DFT-r2SCAN run on non-crystalline cobalt-zirconium-iron-boron (64 at.% Co, 17 at.% Zr, 7 at.% Fe and 12 at.% B) (remark: a learned potential made the glass; this method failed its lab check) finished: lattice thermal conductivity κ_L at room temperature = 0.76 W/m-K
r2SCAN+rVV10 run on KGeSb [R3m] finished: electron effective mass in the ab plane = 0.22 m_e, electron effective mass m_e* along the c direction = 0.62 m_e